Simulation summary

CuP15 (001) surface in No. 2, top layer P, then 2 P, from the bulk band edges by r2SCAN+rVV10 => conduction band minimum below the vacuum level 4.05 eV